First-principles data

Cu2In2SeS3 in C2, F on Se's site, in the growth that favours it most
functional: r2SCAN with HSE06 band edges
remark: further charges may be stable
formation energy with Fermi level at valence band top (charge +1): 0.35 eV
formation energy with Fermi level at valence band top (charge -1): 2.42 eV